Formula & Space group & System & Method & Result \\
\hline
Y$_{2}$O$_{3}$ (110) (Ia$\bar{3}$) deposited on NaLuS$_{2}$ (10$\bar{1}$1) (R$\bar{3}$m) & - & - & r2SCAN+rVV10 & work of separation 1.04 J/m²; shortest distance across 2.10 Å; interface dipole -1.58 eV \\
Pd$_{7}$GaAs$_{2}$ & #139 & - & r2SCAN & shear modulus 48.2 GPa; Young's modulus 131 GPa; Poisson ratio 0.36; density 10.1 g/cm³; hydrostatic bulk modulus 160 GPa; universal anisotropy index 0.55 \\
SrCa2PuTe4 & P2/m & - & r2SCAN+rVV10 & site moments (Pu) 5.44 μB \\
BaFeGe$_{2}$ & #12 & - & r2SCAN & elastic constant (C11) 99.4 GPa; elastic constant (C12) 29.6 GPa; elastic constant (C13) 47.7 GPa; elastic constant (C22) 95.6 GPa; elastic constant (C23) 35.8 GPa; elastic constant (C33) 99.0 GPa \\
NaCu$_{2}$AmF$_{8}$ & #97 & - & r2SCAN & nearest neighbours (Cu–F) 1.90 Å; nearest neighbours (Am–F) 2.36 Å; nearest neighbours (Na–F) 2.40 Å \\
Cu2TiS3 & P21/m & - & r2SCAN+rVV10 & field gradient Vzz (Ti) -1.55 ×10²¹ V/m²; field gradient's asymmetry (Ti) 0.93; quadrupole coupling size (Ti) 9.24 MHz; highest NQR line (Ti) 1.80 MHz \\
La$_{3}$MnO$_{6}$ & #36 & - & r2SCAN+U and HSE06 & elastic constant (C11) 175 GPa; elastic constant (C12) 63.7 GPa; elastic constant (C13) 82.2 GPa; elastic constant (C22) 158 GPa; elastic constant (C23) 65.2 GPa; elastic constant (C33) 219 GPa \\
BaTeF$_{6}$ & #43 & (100) surface plane, terminated by F over F and Ba, from the bulk band edges & r2SCAN & surface ionization energy 7.84 eV \\